MnZnTl2F6 in Fm-3m, No. 225 by HSE06 => calculated band gap 4.32 eV
PbCl3 in Pmmn by HSE06 => calculated band gap 0.00 eV
AlInTi4N2 in Pmma, No. 51 by HSE06 => calculated band gap 0.00 eV
Sn4ZnSe5 in R-3m, No. 166 by HSE06 => calculated band gap 0.00 eV